Simulation summary

Within r2SCAN meta-GGA, KNa2SnF8 (P2/m) is found to have a zz component of the K electric-field-gradient tensor in its principal axis system of -2.05 ×10²¹ V/m², a quadrupole asymmetry parameter for potassium of 0.49, a magnitude of the K quadrupole coupling constant of 2.99 MHz, a highest ν_NQR(K) of 1.56 MHz, a zz component of the Na electric-field-gradient tensor in its principal axis system of 1.05 ×10²¹ V/m² and a quadrupole asymmetry parameter for sodium of 0.14.
Within r2SCAN+rVV10, cesium hexaiodohafnate (Cs2HfI6) (Fm-3m) is found to have a zz component of the Cs electric-field-gradient tensor in its principal axis system of 0.00 ×10²¹ V/m², a zz component of the Hf electric-field-gradient tensor in its principal axis system of 0.00 ×10²¹ V/m², a zz component of the I electric-field-gradient tensor in its principal axis system of 21.5 ×10²¹ V/m², a quadrupole asymmetry parameter for iodine of 0.00, a magnitude of the I quadrupole coupling constant of 358 MHz and a highest ν_NQR(I) of 107 MHz.
BaIrSn5 (P4/mmm) was studied in r2SCAN meta-GGA, where its zz component of the Ba electric-field-gradient tensor in its principal axis system equals 4.17 ×10²¹ V/m², its quadrupole asymmetry parameter for barium equals 0.00, its magnitude of the Ba quadrupole coupling constant equals 23.8 MHz and its highest ν_NQR(Ba) equals 11.9 MHz.
Within r2SCAN meta-GGA, TiPt (Pnma) is found to have a zz component of the Ti electric-field-gradient tensor in its principal axis system of -3.42 ×10²¹ V/m², a quadrupole asymmetry parameter for titanium of 0.96, a magnitude of the Ti quadrupole coupling constant of 20.4 MHz and a highest ν_NQR(Ti) of 3.94 MHz.